formula; symmetry; method; mean atomic volume [Å³/atom]
Cd2ZnTeO6; I4_1/acd; r2SCAN+rVV10; 12.5
ordered K0.25Li0.75F; Pm-3m; DFT (PBEsol); 12.2